Simulation summary

Calculations on C3 Ga3 Lu1 [No. 9] with GGA-PBEsol yield a unit cell volume (Z = 4) of 363.0 Å³.

Calculations on HfZr3N4 [Pm-3m] with WC yield a unit cell volume of 94.42 Å³ and a number of formula units Z of 1.

With GGA-PBEsol, we obtain for I1 Pb1 Sc1 Se2 [No. 119] a unit cell volume of 336.8 Å³, a number of atoms in the cell of 10 and a volume per atom of 33.68 Å³.

Calculations on La1 Pb2 Ru2 Sr1 [No. 99] with r2SCAN+SOC yield a unit cell volume of 158.6 Å³ and a number of atoms in the cell of 6.

Calculations on Fe2 Hf1 Sn1 [No. 225] with HSE06 hybrid DFT yield a unit cell volume of 232.6 Å³ and a number of formula units Z of 4.

Calculations on Hf1 O6 Ti2 [No. 5] with SevenNet-0 (machine-learned potential) yield a unit cell volume (18 atoms) of 372.0 Å³.

Calculations on Li3La4ZnSbO4Te3 [Cm] with r2SCAN meta-GGA yield a unit cell volume of 692.8 Å³ and a number of atoms in the cell of 32.

With GGA-PBEsol, we obtain for Ag1 Ga1 Sc1 [No. 187] a unit cell volume (Z = 1) of 53.66 Å³ and a volume per atom of 17.89 Å³.

Calculations on AlB2-type ZrB2 [P6/mmm] with SOGGA yield a unit cell volume of 30.10 Å³, a number of atoms in the cell of 3 and a volume per atom of 10.03 Å³.

Calculations on In3GaAs2Sb2 [Cm] with GGA-PBEsol yield a unit cell volume of 476.4 Å³ and a number of formula units Z of 2.

Calculations on Al2 Mg1 O4 [No. 160] with GGA-PBEsol yield a unit cell volume (hexagonal axes, Z = 6) of 397.0 Å³.

With MS-PBEl, we obtain for B2 Ca1 S4 [No. 66] a unit cell volume (28 atoms) of 523.4 Å³ and a volume per atom of 18.69 Å³.

With GGA-PBEsol, we obtain for Sr5MgSe4S2 [C2/m] a unit cell volume (Z = 2) of 653.4 Å³.

With r2SCAN+rVV10, we obtain for As2 O6 Tl1 [No. 162] a unit cell volume (Z = 1) of 109.3 Å³ and a volume per atom of 12.14 Å³.

Calculations on Ag2 B1 Ga1 O4 [No. 82] with HSE06 hybrid DFT yield a unit cell volume of 180.8 Å³ and a number of formula units Z of 2.

Calculations on Al1 B1 Nb1 Ti2 [No. 123] with MS-B86bl yield a unit cell volume of 79.22 Å³ and a number of formula units Z of 1.

With r2SCAN+SOC, we obtain for Al1 Au2 Ba1 Zn1 [No. 119] a unit cell volume of 228.3 Å³, a number of formula units Z of 2 and a volume per atom of 22.83 Å³.

With MACE-MPA-0 (machine-learned potential), we obtain for CdSeO4 [Pmn21] a unit cell volume of 171.4 Å³ and a number of atoms in the cell of 12.

Calculations on As1 Cd1 Cs2 Mg1 P1 [No. 24] with PET-MAD-S 1.6 (machine-learned potential) yield a unit cell volume of 726.0 Å³ and a number of atoms in the cell of 24.

With HSE06 hybrid DFT, we obtain for Fr1 I3 Zn1 [No. 36] a unit cell volume of 996.2 Å³, a number of atoms in the cell of 20 and a volume per atom of 49.81 Å³.

With GGA-PBEsol, we obtain for CsCl-type LiAu (remark: doubtful) a unit cell volume (Z = 1) of 29.41 Å³.

Calculations on P1 Pt1 Sc1 [No. 187] with r2SCAN meta-GGA yield a unit cell volume (3 atoms) of 50.88 Å³.

Calculations on As1 Na1 [No. 19] with GGA-PBEsol yield a unit cell volume (Z = 8) of 383.6 Å³.

Calculations on D019 Co3Pt with r2SCAN+rVV10 yield a unit cell volume of 94.95 Å³ and a number of formula units Z of 2.

With rev-vdW-DF2, we obtain for CaGeSe2 [R-3m] a unit cell volume (hexagonal axes, Z = 3) of 299.3 Å³ and a volume per atom of 24.94 Å³.

Calculations on As2 S2 Se1 [No. 166] with PET-MAD-S 1.6+D3(BJ) (machine-learned potential) yield a unit cell volume (hexagonal axes, 15 atoms) of 317.1 Å³.

With GGA-PBE, we obtain for Ba3In2Sb4 [C2/m] a unit cell volume of 679.0 Å³, a number of atoms in the cell of 18 and a volume per atom of 37.72 Å³.

With PET-MAD-S 1.6 (machine-learned potential), we obtain for scheelite-type CaZnF4 a unit cell volume of 304.4 Å³ and a number of atoms in the cell of 24.

Calculations on PdIrGe [P4/nmm] with SCAN yield a unit cell volume (6 atoms) of 92.02 Å³ and a volume per atom of 15.34 Å³.

Calculations on Heusler Ni2MnSn [Fm-3m] with HSE06 hybrid DFT yield a unit cell volume of 222.4 Å³ and a number of atoms in the cell of 16.

With SevenNet-0+D3(BJ) (machine-learned potential), we obtain for Ba2OCl2 [Cmmm] a unit cell volume (10 atoms) of 277.7 Å³.

Calculations on C4 K1 Y1 [No. 12] with GGA-PBE yield a unit cell volume (12 atoms) of 219.6 Å³ and a volume per atom of 18.30 Å³.